First-principles data

GGA-PBE run on AlB2-type U2Ti finished: magnetic moment = 0.00 μB/formula unit
GGA-PBEsol run on CoMn7 [Fm-3m, no. 225] (remark: doubtful; another spin order may be lower) finished: magnetic moment per formula unit = 0.61 μB
r²SCAN run on scheelite-type NaReO4 finished: total magnetic moment = 0.00 μB/formula unit
r²SCAN run on Mn4PdS8 [C2/m, no. 12] finished: magnetic moment per formula unit = 0.00 μB
vdW-DF2 run on RuFe3Ga4 [P4/mmm] (remark: another spin order may be lower) finished: total magnetic moment per formula unit = 2.48 μB
vdW-DF-cx run on Rh2Si [Pnma] finished: net magnetisation per formula unit = 0.00 μ_B
r²SCAN run on Fe2CoPt2Ni3 [Pmm2, no. 25] (remark: another spin order may be lower) finished: net moment per formula unit = 11.02 μB
r²SCAN run on Th2Au2Sn [Cmmm] finished: magnetic moment per formula unit = 0.00 μB
GGA-PBEsol run on Fe2Mo [P6_3/mmc, no. 194] (remark: doubtful) finished: total magnetic moment = 1.23 μB/formula unit
r2SCAN+rVV10 run on CuIn2Al2F15 [R-3c, no. 167] (remark: the magnetic order is undecided) finished: net magnetisation per formula unit = 2.0 μ_B
r2SCAN+rVV10 run on Ag2SiO3 [P2_12_12_1, no. 19] finished: net magnetic moment = 0.00 μB per formula unit
r²SCAN run on AgZn6AlTe2S6 [Fmm2, no. 42] finished: total magnetic moment = 0.00 μB per formula unit
r2SCAN+D3 run on clinopyroxene LiCrGe2O6 [P2_1/c, no. 14] (remark: in its own antiferromagnetic order) finished: net magnetic moment = 0.00 μB per formula unit
r2SCAN+U run on NaCaCrF6 [P-31c, no. 163] (remark: the magnetic order is undecided) finished: net moment = 3.00 μB/formula unit
r2SCAN+rVV10 run on Ca4AlN [Cmcm] finished: net moment per formula unit = 0.10 μB
r²SCAN run on Ba2TaMoO6 [P6_3/mmc, no. 194] finished: net magnetic moment = 0.00 μB per formula unit
r2SCAN+rVV10 run on Bi4Au2O9 [P-42_1c, no. 114] finished: total magnetic moment = 0.00 μB/formula unit
GGA-PBE run on Na4MnTe2Cl2 [I4/mmm, no. 139] (remark: not the ground state) finished: magnetic moment = 4.91 μB/formula unit
HSEsol run on HgAl2Te4 [I-42m] finished: total spin moment per formula unit = 0.00 μB
r²SCAN run on RbCuMgS2 [I-4m2, no. 119] finished: magnetic moment = 0.00 μB per formula unit
HSE run on RuNbO4 [I4_1md, no. 109] finished: net magnetic moment = 1.00 μB per formula unit
r2SCAN+rVV10 run on B33 HfPt [Cmcm, no. 63] finished: magnetic moment = 0.00 μB/formula unit
r2SCANh run on powellite (CaMoO4) finished: net magnetic moment = 0.00 μB per formula unit
LDA (VWN) run on CoCu2Al2 [R3m, no. 160] (remark: another spin order may be lower) finished: magnetic moment = 0.78 μB per formula unit